DFT results

## BaLaMgRuO6 (I-4)
r2SCAN meta-GGA results
EFG Vzz (Ba): -6.15 ×10²¹ V/m²
barium electric field gradient (EFG) asymmetry parameter: 0.05
magnitude of the Ba quadrupole coupling constant: 35.1 MHz
max. NQR freq. (Ba): 17.6 MHz
EFG Vzz (La): -11.7 ×10²¹ V/m²
lanthanum electric field gradient (EFG) asymmetry parameter: 0.01

## BaMg2Al2N4 (Cm), holes
HSE06 + SOC results
absolute Seebeck coefficient S(T = 900 K) at doping level N = 1e+18 cm⁻³: 775 uV/K
absolute Seebeck coefficient S(T = 900 K) at doping level N = 1e+19 cm⁻³: 576 uV/K
absolute Seebeck coefficient S(T = 900 K) at doping level N = 1e+20 cm⁻³: 380 uV/K
absolute Seebeck coefficient S(T = 900 K) at doping level N = 1e+21 cm⁻³: 198 uV/K

## Mn2Rh3Ge (P-3m1), 6 GPa
HSE06 hybrid DFT results
elastic stiffness c13: 139.8 GPa
elastic stiffness c33: 372.8 GPa
elastic stiffness c44: 101.9 GPa
largest on-site spin moment: 4.191 μ_B
ν (Hill average): 0.289
vL (polycrystal): 5.972 km/s

## InBi (P4/nmm), substitutional P on the Bi site (P(Bi)), 1 of 16 replaced
HSE06 hybrid DFT results
substitutional energy: 0.48 eV

## CuHgZnBeAlTe5 (C2)
r2SCAN+rVV10 results
calculated Eg^dir: 1.31 eV

## Zr3Co2Ir (Cmmm)
r2SCAN + SOC results
magnetocrystalline anisotropy energy per unit volume: 1.46 MJ/m³
magnetic anisotropy energy (MAE): 0.47 meV per magnetic atom
magnetocrystalline anisotropy field μ₀H_A: 12 T
magnetic hardness parameter √(K/(μ₀M_s²)): 4.30
theoretical (BH)_max: 20 kJ/m³
total spin magnetisation (μ₀M_spin): 0.32 T

## K2Tl3GaI6 (C2/m)
r2SCAN+rVV10 results
EFG Vzz (K): 0.16 ×10²¹ V/m²
potassium electric field gradient (EFG) asymmetry parameter: 0.88
magnitude of the K quadrupole coupling constant: 0.234 MHz
max. NQR freq. (K): 0.131 MHz
EFG Vzz (Ga): -0.69 ×10²¹ V/m²
gallium electric field gradient (EFG) asymmetry parameter: 0.40

## spinel MgSc2Se4 (Fd-3m), temp. 300 K
r2SCAN meta-GGA results
frequency ω at which the normalized cumulative κL reaches 50%: 40 1/cm
frequency ω at which the normalized cumulative κL reaches 90%: 105 1/cm